Calculated properties

[HSE06] B4 magnesium selenide: calculated direct band gap = 3.615 eV [experiment: MgSe (zincblende, F-43m): band gap 4.0 eV]
[r2SCAN+rVV10] Al₂GaTe₃ (C2/m, #12): electron band mass = 0.30 m₀